First-principles data

When trigonal RhNiF6 [P-31c] is calculated with r2SCAN meta-GGA, the formation energy per atom is -1.93 eV atom⁻¹.